{"formula": "Sn2Lu", "sg": "Cmcm, no. 63", "xc": "r²SCAN", "atomic volume [Å^3/atom]": 25}